First-principles data

| compound | symmetry | system | theory | remark | result |
|---|---|---|---|---|---|
| MgLiCuGeSTe3 | P1 | - | DFT (r2SCAN) | - | mean atomic volume 26.8 Å³/atom |
| Mg2CdZnSe4 | P-4m2 | - | DFT (r2SCAN) | - | lowest zone-centre optic mode frequency (negative when imaginary) 43.67 cm-1; average electronic part of the relative permittivity 5.210; zero-frequency electronic refractive index (directional average) 2.283; linear birefringence (e-ray index minus o-ray index) -0.019 |
| AgMg$_{2}$AlSe$_{4}$ | I$\bar{4}$2m, #121 | Al-on-Mg antisite defect | DD-RSH-CAM | further charges may be stable | (+1/-1) defect level above the top of the valence band 3.60 eV; (+1/-1) defect level below the bottom of the conduction band 0.09 eV |
| TiV$_{3}$O$_{8}$ | Cc, #9 | - | r2SCAN+U and HSE06 | - | elastic constant C$_{44}$ 59.2 GPa; elastic constant C$_{55}$ 50.2 GPa; elastic constant C$_{66}$ 53.9 GPa; elastic constant C$_{15}$ -3.8 GPa; elastic constant C$_{25}$ -8.1 GPa; elastic constant C$_{35}$ -9.0 GPa |
| HgNi$_{7}$Al$_{16}$O$_{32}$ | Cm, #8 | - | r2SCAN+U | - | shear modulus G 57 GPa; modulus of elasticity in tension 157 GPa |
| BaPbSnCl$_{6}$ | P4$_{2}$nm, #102 | - | r2SCAN+rVV10 | - | E_above_hull 109 meV atom⁻¹; crystal binding energy relative to isolated atoms 3.65 eV/atom; ρ 3.63 g/cc; formation enthalpy with spin-orbit coupling -1.756 eV/atom |
| PZT 40/60 (Pb$_{5}$Zr$_{2}$Ti$_{3}$O$_{15}$) | Pmm2, #25 | - | DFT (r2SCAN) | - | ρ 7.77 g/cc; E$_{hull}$ (compound itself excluded from the hull) 26 meV atom⁻¹; crystal binding energy relative to isolated atoms 5.87 eV/atom |
| CaTcO$_{3}$ | R$\bar{3}$c, #167 | - | DFT (r2SCAN) | - | maximum magnetic moment on an individual atom 1.52 Bohr magnetons; J$_{s}$ 0.00 T; energy of the lowest non-ferromagnetic order relative to the ferromagnetic state -278 meV per magnetic atom |
| K$_{3}$MnU$_{2}$Se$_{6}$ | C2/m, #12 | - | r2SCAN+rVV10 | - | number of 3p electrons per potassium atom in filled states 6.0; normalized first moment of the occupied K 3p projected density of states about the VBM -14.64 eV; number of 3d electrons per manganese atom in filled states 5.3; normalized first moment of the occupied Mn 3d projected density of states about the VBM -3.84 eV; number of 6d electrons per uranium atom in filled states 2.2; number of 5f electrons per uranium atom in filled states 3.0 |
| Nd3Cu4Ge4 (neodymium copper germanide) | Immm | (001) surface plane, top layer a half-occupied layer of Nd, then NdGe2 | DFT (r2SCAN) | - | WF 2.29 eV |
| Fe2Co5Ge | Pbam | Al substituting for Ge, 1 in 4 | DFT (r2SCAN) | - | electronic density of states near the Fermi level (within about 0.4 eV) 0.618 states/eV per atom; electron spin polarization in an energy window around E$_{F}$ -48.70 %; total spin magnetic moment of the cell 55.39 Bohr magnetons; largest single-site spin moment (m$_{max}$) 3.046 Bohr magnetons |
| LiAc$_{2}$PtO$_{6}$ | P2$_{1}$/c, #14 | - | DFT (r2SCAN) | - | first-neighbor distance r(Pt–O) 1.97 Å; first-neighbor distance r(Li–O) 2.05 Å; first-neighbor distance r(Ac–O) 2.55 Å |
| Zr$_{3}$NbC$_{4}$ | Cmmm, #65 | - | DFT (r2SCAN) | - | number of 4d electrons per zirconium atom in filled states 2.8; number of 4d electrons per niobium atom in filled states 3.8; number of 2p electrons per carbon atom in filled states 3.3; occupied C 2p band centre relative to E$_{F}$ -3.31 eV |
| ZrTa$_{2}$Pd$_{9}$ | I4/mmm, #139 | - | DFT (r2SCAN) | - | number of 4d electrons per zirconium atom in filled states 2.8; occupied Zr 4d band centre relative to E$_{F}$ -2.92 eV; number of 5d electrons per tantalum atom in filled states 3.7; occupied Ta 5d band centre relative to E$_{F}$ -3.21 eV; number of 4d electrons per palladium atom in filled states 9.2; occupied Pd 4d band centre relative to E$_{F}$ -3.44 eV |
| Ag3Ni(PO4)2 | C2/m | - | r2SCAN+U | - | Ag 4d projected DOS at the Fermi level (states/eV per Ag atom) 0.63; Ni 3d projected DOS at the Fermi level (states/eV per Ni atom) 0.035; P 3p projected DOS at the Fermi level (states/eV per P atom) 0.012; O 2p projected DOS at the Fermi level (states/eV per O atom) 0.20 |
| Tl$_{2}$Cu$_{2}$PaS$_{4}$ | C2/m, #12 | - | DFT (r2SCAN) | - | N(E$_{F}$) with SOC 0.31 per eV per atom |
| LiScPdSn | F$\bar{4}$3m, #216 | - | DFT (r2SCAN) | - | shear modulus G 55.6 GPa; modulus of elasticity in tension 141 GPa; Poisson's ratio (μ) 0.26; ρ 6.72 g/cc; inverse volume compressibility 99.5 GPa; universal anisotropic index 1.4 |
| theta-aluminum oxide | - | Si on the Al site neighboring Hf on the Al site | hybrid DFT (HSE06) | - | (+2/0) defect level above the top of the valence band 4.87 eV; (+2/0) defect level below the bottom of the conduction band 1.70 eV; acceptor ionization energy (0/-1) 6.07 eV; (0/-1) defect level below the bottom of the conduction band 0.50 eV; (-1/-2) defect level above the top of the valence band 6.29 eV; (-1/-2) defect level below the bottom of the conduction band 0.28 eV |
| kesterite-type copper zinc tin sulfide | - | - | HSE06 + SOC | - | n$_{i}$(900 K) 1.4e+16 cm^-3 |
| O3-NaVS$_{2}$ | R$\bar{3}$m, #166 | - | DFT (r2SCAN) | - | magnitude of e²qQ/h at the V site 6.88 MHz; highest V NQR frequency 1.44 MHz; S-site V$_{zz}$ -2.03 ×10²¹ V/m²; quadrupole asymmetry parameter for sulfur 0.40; magnitude of e²qQ/h at the S site 3.40 MHz; highest S NQR frequency 1.74 MHz |
| Ba$_{2}$ScTaO$_{6}$ | Fm$\bar{3}$m, #225 | on the lattice of Ba2FeTaO6 | DFT (r2SCAN) | - | lowest zone-centre optic mode frequency (negative when imaginary) 107.8 cm-1 |
| BaAuGa$_{2}$Sn | I4mm, #107 | - | DFT (r2SCAN) | - | abs. cross section per particle volume (small sphere in water, 400–700 nm) 15 μm²/μm³; abs. cross section per particle volume (small sphere in water, 700–1350 nm) 5.8 μm²/μm³ |
| EuMg$_{2}$H$_{6}$ | P4/mmm, #123 | - | DFT (r2SCAN) | - | reflectance trough wavelength 390 nm; dip reflectivity R$_{dip}$ 10 % |
| cobalt(III) fluoride (CoF$_{3}$) | P4/mbm, #127 | - | r2SCAN+U | - | mean Bader charge on cobalt atoms 2.05 e; mean Bader charge on fluorine atoms -0.68 e |
| Ba$_{2}$RhZn$_{3}$ | Fmmm, #69 | - | DFT (r2SCAN) | - | reflectance at a wavelength of 450 nm 53 %; reflectance at a wavelength of 550 nm 56 %; reflectance at a wavelength of 633 nm 57 %; reflectance at a wavelength of 650 nm 57 % |
| intermetallic RuCoPt2Al6 | P3m1 | - | DFT (PBEsol) | - | heat of formation -0.70 eV/atom |
| Ca2Mg3Zn | R-3m | - | DFT (r2SCAN) | - | imaginary part of the interband dielectric function at 0.5 eV 62; imaginary part of the interband dielectric function at 0.75 eV 48; imaginary part of the interband dielectric function at 1 eV 38; imaginary part of the interband dielectric function at 1.25 eV 22; imaginary part of the interband dielectric function at 1.5 eV 17; imaginary part of the interband dielectric function at 2 eV 5.3 |
| NbCoSi | Pnma, #62 | - | DFT (r2SCAN) | metallic, and in good metals electrons carry most of the heat | κ$_{el}$ at 300 K from the Wiedemann–Franz relation 15 W/m·K; bulk modulus divided by modulus of rigidity 1.67; longitudinal speed of sound 7.49 km s⁻¹; shear sound velocity 4.32 km s⁻¹; average elastic wave velocity v$_{m}$ 4.80 km s⁻¹; θ$_{D}$ 604 K; lower limit of lattice thermal conductivity 1.6 W/m·K |
| Na$_{2}$MnTe$_{2}$ | Ibam, #72 | - | r2SCAN+rVV10 | - | phonon cutoff frequency 221 cm-1; highest Γ-point LO phonon wavenumber 221 cm-1; average phonon frequency 120 cm-1; Debye temperature θ$_{D}$ from the average phonon frequency 230 K; max. phononic bandgap width 0 cm-1; vibrational energy at 0 K 22.3 meV atom⁻¹ |
| P-3m1 TiSe2(0001) on F-43m ZnS(110) | - | - | r2SCAN+rVV10 with HSE06 band edges | this method failed a lab check: a barrier's change between two metals on one substrate | n-type SBH 2.14 eV; p-type SBH 1.26 eV |
| CuAu-ordered Ga2AsP | P-4m2 | interstitial As | r2SCAN with HSE06 band edges | - | acceptor ionization energy (0/-1) 0.95 eV; (0/-1) defect level below the bottom of the conduction band 0.94 eV |
| TmAc3P2N6 | P-3m1 | - | DFT (r2SCAN) | - | energy separation between the two highest valence bands 0.43 eV |